Calculated properties

formula & symmetry & method & result \\
\hline
TiHgO3 & R-3c & r2SCAN & hull distance 73 meV/atom; cohesion energy 4.82 eV atom⁻¹; mass density 8.62 g/cm³; formation energy with SOC -2.078 eV atom⁻¹ \\
TaAmK5P4 & Cc & r²SCAN+rVV10 & hull distance 28 meV/atom; cohesion energy 3.43 eV atom⁻¹; mass density 3.76 g/cm³; formation energy with SOC -0.711 eV atom⁻¹ \\
W8Sn5O22 & P63/m & r2SCAN & hull distance 6 meV/atom; cohesion energy 6.04 eV atom⁻¹; mass density 8.31 g/cm³; formation energy with SOC -1.953 eV atom⁻¹ \\
Ba2PN3 & Cmce & r2SCAN & hull distance 41 meV/atom; cohesion energy 4.71 eV atom⁻¹; mass density 5.75 g/cm³ \\
CrLaO4 & I41/amd & r²SCAN+U & hull distance 2 meV/atom; mass density 4.71 g/cm³ \\
KRbGeS3 & C2/m & r²SCAN+rVV10 & hull distance 0.0 meV/atom; cohesion energy 3.63 eV atom⁻¹; mass density 2.84 g/cm³ \\
OsKTeO6 & P312 & r2SCAN & hull distance 3 meV/atom; cohesion energy 4.44 eV atom⁻¹; mass density 5.34 g/cm³; formation energy with SOC -1.291 eV atom⁻¹ \\
double perovskite IrZnLa2O6 & - & r2SCAN & hull distance 12 meV/atom; cohesion energy 5.83 eV atom⁻¹; mass density 8.32 g/cm³; formation energy with SOC -2.494 eV atom⁻¹; binding energy per atom relative to free atoms (SOC included) 5.76 eV atom⁻¹ \\
Au2BaS2 & I41/amd & r²SCAN+rVV10 & hull distance 0.0 meV/atom; cohesion energy 4.27 eV atom⁻¹; mass density 7.52 g/cm³; formation energy with SOC -1.050 eV atom⁻¹ \\
Nb2CeCsO7 & P4/mmm & r²SCAN+U & hull distance 22 meV/atom; mass density 5.51 g/cm³ \\
PbVBr4 & C2/m & r²SCAN+U+rVV10 & hull distance 52 meV/atom; mass density 5.32 g/cm³; formation energy with SOC -1.032 eV atom⁻¹ \\
InLaNa2I6 & R3 & r²SCAN+rVV10 & hull distance 58 meV/atom; cohesion energy 3.13 eV atom⁻¹; mass density 4.25 g/cm³; formation energy with SOC -1.328 eV atom⁻¹ \\